compound & space group & method & result \\
\hline
FePtAs₆ & C2/m, No. 12 & r²SCAN & unit-cell volume 593.3 Å³; number of atoms in the cell 32 \\
wurtzite aluminium nitride & P6₃mc, No. 186 & r²SCAN & unit-cell volume (4 atoms) 41.54 Å³ \\